DFT results

r²SCAN+rVV10 run on Se0.81S0.1Ge0.09 glass (remark: a learned potential made the glass; its conductivities tend to be high) finished: Cahill-Pohl minimum thermal conductivity at 300 K = 0.23 W/(m K), Cahill-Pohl minimum thermal conductivity at high temperature = 0.23 W/(m K), longitudinal speed of sound = 2.02 km/s, transverse speed of sound = 1.05 km/s
LDA run on AcAgOSe [P4/nmm] finished: lowest optical phonon at the zone centre (negative if imaginary) = 50.07 cm⁻¹
r2SCAN run on Rb2TlHoF6 [I4/m] finished: mean electron mass = 1.30 m_e
r²SCAN+rVV10 with HSE06 band edges run on CdCsHoTe3 [Cmcm], Te-site F, 8f site, fractional coordinates 0, 0.38, 0.54 (remark: further charges may be stable) finished: zero phonon line (hole capture at charge -1) = 1.23 eV, relaxation energy (hole capture at charge -1) = 0.72 eV, mean phonon energy (hole capture at charge -1) = 15 meV, lower bound on the Huang Rhys factor (hole capture at charge -1) = 46.9, classical barrier to nonradiative capture (hole capture at charge -1) = 0.09 eV, emission peak if radiative (hole capture at charge -1) = 0.51 eV
r²SCAN+rVV10 run on P2Te2S9 [Cc] finished: nearest neighbours (P–S) = 1.97 Å, nearest neighbours (Te–S) = 2.42 Å
r2SCAN run on tetragonal BCr2(100) surface, top layer B, then Cr and, on the other side, top layer Cr, then Cr finished: mean surface energy = 4.24 J/m², mean tensile surface stress averaged over directions = 4.0 N/m
r2SCAN run on Ba2N3W [P-1], at T = 300 K finished: frequency below which heat is carried in 100 nm grains (50%) = 52 cm-1, frequency below which heat is carried in 100 nm grains (90%) = 138 cm-1
DD-RSH-CAM run on thortveitite (O7Sc2Si2) [C2/m], O vacancy, crystallographic site 2c, frac. coords. [0, 0, 0.5] (remark: further charges may be stable) finished: transition level above valence band (+2/0) = 5.39 eV, transition level below conduction band (+2/0) = 3.32 eV
r²SCAN+rVV10 run on FeFr2Te2 [Ibam] finished: energy of formation = -0.81 eV/atom
r2SCAN run on AsHf2Zr [Cmcm] finished: quadrupole coupling size (Zr) = 31.5 MHz, highest NQR line (Zr) = 8.68 MHz, field gradient Vzz (As) = -4.40 ×10²¹ V/m², field gradient's asymmetry (As) = 0.67, quadrupole coupling size (As) = 33.1 MHz, highest NQR line (As) = 17.7 MHz
r²SCAN with HSE06 band edges run on β-N4Si3 [P63/m], N-site Se, crystallographic site 2c: x/a = 1/3, y/b = 2/3, z/c = 0.25 (remark: further charges may be stable) finished: transition level above valence band (+1/-1) = 3.79 eV, transition level below conduction band (+1/-1) = 1.98 eV
HSE06 + spin-orbit coupling run on Bi2Te3 [Fmm2], positive charge carriers (holes) finished: Seebeck coefficient at 600 K (doping 1e+18 per cm³) = -72 μV/K, Seebeck coefficient at 600 K (doping 1e+19 per cm³) = 45 μV/K, Seebeck coefficient at 600 K (doping 1e+20 per cm³) = 228 μV/K, Seebeck coefficient at 600 K (doping 1e+21 per cm³) = 87 μV/K
r²SCAN+rVV10 run on luzonite-type As4GaIn3 [P-43m] finished: mean Bader charge (In) = 0.83 e, mean Bader charge (Ga) = 0.78 e, mean Bader charge (As) = -0.82 e
r²SCAN+rVV10 with HSE06 band edges run on ML SnS2 in contact with Os(0001) (remark: the sheet didn't stay whole; this method failed a lab check: a barrier's change between two contacts, against spectra) finished: electron barrier = 0.722 eV, hole barrier = 1.74 eV
r2SCAN run on NiPd2Pt6 [C2/m] finished: calculated band gap = 0.00 eV
r²SCAN+rVV10 and HSE06 run on CsMnP [P4/nmm] finished: strongest infrared line = 274 cm-1, strongest infrared line's intensity = 619 km/mol, total infrared intensity = 733 km/mol, highest polar longitudinal frequency = 318 cm-1
r2SCAN run on C12H20OS4 [P-1] finished: r2SCAN gap without the coupling = 2.96 eV
HSE06 run on Ca3Cl2O4Si [P21/c] finished: calculated band gap = 6.08 eV
HSE06 run on GaO [Immm] finished: calculated band gap = 3.06 eV
r2SCAN run on MgO12Sr4Ti3 [Im-3m] finished: shear modulus = 87.2 GPa, Young's modulus = 220 GPa, Poisson ratio = 0.26, density = 4.84 g/cm³, hydrostatic bulk modulus = 156 GPa, universal anisotropy index = 0.08
r²SCAN+rVV10 run on Cs3NpSe6Tl2 [C2/m] finished: nearest neighbours (Np–Se) = 2.84 Å, nearest neighbours (Tl–Se) = 2.95 Å, nearest neighbours (Cs–Se) = 3.54 Å
r²SCAN+rVV10 run on Hf0.88Mg0.12Ox glass (remark: a learned potential made the glass) finished: harmonic heat capacity (100 K) = 0.119 J/(g K), harmonic heat capacity (150 K) = 0.178 J/(g K), harmonic heat capacity (200 K) = 0.225 J/(g K), harmonic heat capacity (250 K) = 0.260 J/(g K), harmonic heat capacity (300 K) = 0.286 J/(g K), harmonic heat capacity (400 K) = 0.319 J/(g K)
HSE06 + spin-orbit coupling run on Ca6Si2O [Fm-3m], electrons finished: highest power factor over relaxation time (with a coefficient of at least 100 microvolt per K, 600 K) = 12 ×10¹⁰ W/(m K² s), highest power factor over relaxation time (with a coefficient of at least 100 microvolt per K, 900 K) = 22 ×10¹⁰ W/(m K² s)
r2SCAN run on S4Tm2Yb [Pnma] finished: elastic constant (C44) = 25.8 GPa, elastic constant (C55) = 40.0 GPa, elastic constant (C66) = 53.0 GPa